First-principles data

We ran DFT (PBE) on Ge3Sn (P3m1) and found that its unit cell volume is 215.1 Å³ and its number of formula units Z is 2.